DFT results

Q: What does LDA (VWN) give for DyNiIn2 (space group Cmcm) (remark: another spin order may be lower)?
A: The magnetic moment is 4.81 μB per formula unit.

Task: estimate the r²SCAN result for Lu₂InC (space group P6₃/mmc, no. 194).
Answer: net moment per formula unit 0.00 μB

Q: What does r²SCAN give for Ra₂PtO₂ (space group I4/mmm, no. 139)?
A: The magnetic moment is 0.00 μB per formula unit.

Task: estimate the r²SCAN result for Y₂Zn₃ (space group Immm, no. 71).
Answer: magnetic moment per formula unit 0.00 μB